Computed values

Crystal; Symmetry; Theory; Result
Pd13Cu3; Amm2; r2SCAN; "Fermi-level DOS projected onto Pd 4d orbitals (per eV per Pd atom) 1.36; Fermi-level DOS projected onto Cu 3d orbitals (per eV per Cu atom) 0.42"
Y2RuZn16; R3m; r2SCAN; "Fermi-level DOS projected onto Y 4d orbitals (per eV per Y atom) 0.98; Fermi-level DOS projected onto Ru 4d orbitals (per eV per Ru atom) 1.03; Fermi-level DOS projected onto Zn 3d orbitals (per eV per Zn atom) 0.010"
Ag5 Ba16 Pt3; Cm, monoclinic; r2SCAN; "Fermi-level DOS projected onto Ba 5d orbitals (per eV per Ba atom) 0.66; Fermi-level DOS projected onto Pt 5d orbitals (per eV per Pt atom) 0.044; Fermi-level DOS projected onto Ag 4d orbitals (per eV per Ag atom) 0.013"
Bi3 Sr2; Immm, orthorhombic; r2SCAN+rVV10; "Fermi-level DOS projected onto Sr 4d orbitals (per eV per Sr atom) 0.23; Fermi-level DOS projected onto Bi 6s orbitals (per eV per Bi atom) 0.035; Fermi-level DOS projected onto Bi 6p orbitals (per eV per Bi atom) 0.57"
HfTaNi6; P-6m2; r2SCAN; "Fermi-level DOS projected onto Hf 5d orbitals (per eV per Hf atom) 0.26; Fermi-level DOS projected onto Ta 5d orbitals (per eV per Ta atom) 0.55; Fermi-level DOS projected onto Ni 3d orbitals (per eV per Ni atom) 0.30"
Fe2 Ga2 Pt1 Rh1 Ti2; P-4m2, tetragonal; r2SCAN; "Fermi-level DOS projected onto Ti 3d orbitals (per eV per Ti atom) 0.28; Fermi-level DOS projected onto Fe 3d orbitals (per eV per Fe atom) 0.43; Fermi-level DOS projected onto Rh 4d orbitals (per eV per Rh atom) 0.20; Fermi-level DOS projected onto Pt 5d orbitals (per eV per Pt atom) 0.12; Fermi-level DOS projected onto Ga 4s orbitals (per eV per Ga atom) 0.014; Fermi-level DOS projected onto Ga 4p orbitals (per eV per Ga atom) 0.12"
Cu2 In1 Mg6; Immm, orthorhombic; r2SCAN; "Fermi-level DOS projected onto Cu 3d orbitals (per eV per Cu atom) 0.050; Fermi-level DOS projected onto In 5s orbitals (per eV per In atom) 0.077; Fermi-level DOS projected onto In 5p orbitals (per eV per In atom) 0.47"
Ti4AlGeC2; P-6m2; r2SCAN; "Fermi-level DOS projected onto Ti 3d orbitals (per eV per Ti atom) 0.61; Fermi-level DOS projected onto Al 3p orbitals (per eV per Al atom) 0.15; Fermi-level DOS projected onto Ge 4s orbitals (per eV per Ge atom) 0.017; Fermi-level DOS projected onto Ge 4p orbitals (per eV per Ge atom) 0.19; Fermi-level DOS projected onto C 2p orbitals (per eV per C atom) 0.032"